DFT results

Compound  Space group  Method  Result
Li16Nb2ON8  R-3  DFT-r2SCAN  number of 4d electrons per niobium atom in filled states 3.2; occupied Nb 4d band center relative to the valence band maximum -2.31 eV; number of 2p electrons per oxygen atom in filled states 5.5; occupied O 2p band center relative to the valence band maximum -2.31 eV; number of 2p electrons per nitrogen atom in filled states 4.6; occupied N 2p band center relative to the valence band maximum -1.27 eV
Cu6GaO8Cl  Fm-3m  DFT-r2SCAN  number of 3p electrons per chlorine atom in filled states 5.7; occupied Cl 3p band center relative to the valence band maximum -2.54 eV; number of 2p electrons per oxygen atom in filled states 5.0; occupied O 2p band center relative to the valence band maximum -4.46 eV
H14B12O12  P21/c  r2SCAN+rVV10  number of 1s electrons per hydrogen atom in filled states 0.4; occupied H 1s band center relative to the valence band maximum -8.46 eV; number of 2p electrons per boron atom in filled states 1.9; occupied B 2p band center relative to the valence band maximum -5.22 eV; number of 2p electrons per oxygen atom in filled states 4.9; occupied O 2p band center relative to the valence band maximum -5.35 eV
NbNi2Te2Se  P21/m  r2SCAN+rVV10  number of 3d electrons per nickel atom in filled states 8.9; occupied Ni 3d band centre relative to EF -1.86 eV; number of 4d electrons per niobium atom in filled states 4.3; occupied Nb 4d band centre relative to EF -2.85 eV; number of 5s electrons per tellurium atom in filled states 1.8; occupied Te 5s band centre relative to EF -11.61 eV
NpOS  P4/nmm  DFT-r2SCAN  number of 6d electrons per neptunium atom in filled states 1.6; occupied Np 6d band centre relative to EF -4.21 eV; number of 5f electrons per neptunium atom in filled states 3.8; occupied Np 5f band centre relative to EF -1.28 eV; number of 2p electrons per oxygen atom in filled states 4.6; occupied O 2p band centre relative to EF -4.65 eV
Y2Au3Ga5  Cmc21  DFT-r2SCAN  number of 4p electrons per gallium atom in filled states 2.3; occupied Ga 4p band centre relative to EF -3.44 eV
YCrRh4Ga2  P4/mmm  DFT-r2SCAN  number of 4d electrons per yttrium atom in filled states 2.2; occupied Y 4d band centre relative to EF -3.14 eV; number of 3d electrons per chromium atom in filled states 4.8; occupied Cr 3d band centre relative to EF -2.03 eV; number of 4d electrons per rhodium atom in filled states 8.4; occupied Rh 4d band centre relative to EF -2.72 eV
Pd3Cu6Au  P21/m  DFT-r2SCAN  number of 4d electrons per palladium atom in filled states 9.5; occupied Pd 4d band centre relative to EF -2.71 eV; number of 3d electrons per copper atom in filled states 9.8; occupied Cu 3d band centre relative to EF -2.38 eV; number of 5d electrons per gold atom in filled states 9.7; occupied Au 5d band centre relative to EF -4.91 eV
Sr6Sb3As  P21/c  r2SCAN+rVV10  number of 5s electrons per antimony atom in filled states 1.8; occupied Sb 5s band center relative to the valence band maximum -7.77 eV; number of 5p electrons per antimony atom in filled states 4.9; occupied Sb 5p band center relative to the valence band maximum -0.86 eV; number of 4s electrons per arsenic atom in filled states 1.8; occupied As 4s band center relative to the valence band maximum -9.20 eV
Fe15GaGe4  P4/mmm  DFT-r2SCAN  number of 4s electrons per germanium atom in filled states 1.5; occupied Ge 4s band centre relative to EF -9.93 eV; number of 4p electrons per germanium atom in filled states 3.3; occupied Ge 4p band centre relative to EF -4.59 eV
TaNbCrFe  F-43m  DFT-r2SCAN  number of 3d electrons per iron atom in filled states 6.8; occupied Fe 3d band centre relative to EF -2.10 eV
SrMoO4  C2/m  DFT-r2SCAN  number of 4d electrons per molybdenum atom in filled states 3.4; occupied Mo 4d band center relative to the valence band maximum -3.20 eV; number of 2p electrons per oxygen atom in filled states 4.9; occupied O 2p band center relative to the valence band maximum -1.50 eV
HfRh5P  P4/mmm  DFT-r2SCAN  number of 5d electrons per hafnium atom in filled states 2.9; occupied Hf 5d band centre relative to EF -2.76 eV; number of 4d electrons per rhodium atom in filled states 8.2; occupied Rh 4d band centre relative to EF -2.64 eV; number of 3p electrons per phosphorus atom in filled states 3.4; occupied P 3p band centre relative to EF -5.33 eV
LaPd2Ag  Pmmn  DFT-r2SCAN  number of 4d electrons per silver atom in filled states 9.8; occupied Ag 4d band centre relative to EF -5.05 eV
Cs2BaNpF8  I-4m2  r2SCAN+U  number of 5f electrons per neptunium atom in filled states 3.6; occupied Np 5f band center relative to the valence band maximum -0.60 eV; number of 2p electrons per fluorine atom in filled states 5.6; occupied F 2p band center relative to the valence band maximum -2.88 eV
Ba10SrCa6  C2/m  DFT-r2SCAN  number of 5p electrons per barium atom in filled states 6.0; occupied Ba 5p band centre relative to EF -14.61 eV
orthorhombic antiperovskite Sr3SiO  -  r2SCAN+rVV10  number of 3p electrons per silicon atom in filled states 4.4; occupied Si 3p band center relative to the valence band maximum -1.08 eV; number of 2p electrons per oxygen atom in filled states 5.4; occupied O 2p band center relative to the valence band maximum -4.15 eV
Sr2PbHfO6  P21/c  DFT-r2SCAN  number of 6s electrons per lead atom in filled states 0.9; occupied Pb 6s band center relative to the valence band maximum -6.72 eV; number of 6p electrons per lead atom in filled states 0.9; occupied Pb 6p band center relative to the valence band maximum -3.24 eV; number of 5d electrons per hafnium atom in filled states 1.8; occupied Hf 5d band center relative to the valence band maximum -2.48 eV
SBr4  Ama2  r2SCAN+rVV10  number of 3p electrons per sulfur atom in filled states 3.8; number of 4p electrons per bromine atom in filled states 5.1; occupied Br 4p band center relative to the valence band maximum -1.97 eV
Au3Ga2Al  Pmmn  DFT-r2SCAN  number of 3p electrons per aluminum atom in filled states 2.1; occupied Al 3p band centre relative to EF -4.75 eV
BaPdP  P21/c  r2SCAN+rVV10  number of 5p electrons per barium atom in filled states 6.0; occupied Ba 5p band center relative to the valence band maximum -13.89 eV; number of 4d electrons per palladium atom in filled states 9.3; occupied Pd 4d band center relative to the valence band maximum -3.69 eV; number of 3p electrons per phosphorus atom in filled states 4.3; occupied P 3p band center relative to the valence band maximum -3.02 eV
Mn2Co6C  Fm-3m  DFT-r2SCAN  number of 3d electrons per manganese atom in filled states 5.7; occupied Mn 3d band centre relative to EF -2.24 eV; number of 3d electrons per cobalt atom in filled states 7.8; occupied Co 3d band centre relative to EF -2.00 eV; number of 2p electrons per carbon atom in filled states 3.4; occupied C 2p band centre relative to EF -5.92 eV
PbSO4  Pnma  DFT-r2SCAN  number of 2p electrons per oxygen atom in filled states 4.9; occupied O 2p band center relative to the valence band maximum -2.84 eV
C21H13CdNO4  P-1  r2SCAN+rVV10  number of 2p electrons per nitrogen atom in filled states 3.6; occupied N 2p band center relative to the valence band maximum -4.30 eV; number of 1s electrons per hydrogen atom in filled states 0.7; occupied H 1s band center relative to the valence band maximum -5.74 eV; number of 4d electrons per cadmium atom in filled states 10; occupied Cd 4d band center relative to the valence band maximum -6.43 eV